compound  symmetry  method  optical permittivity ε_opt  optical refractive index  birefringence  electronic zero-frequency reflectivity R(0)  high-frequency polarizability α_∞ [Å³ per formula unit]
monoclinic Ba3Zr2VO9  C2/m  DFT-HSE06  4.70  2.17  0.045  0.136  27.6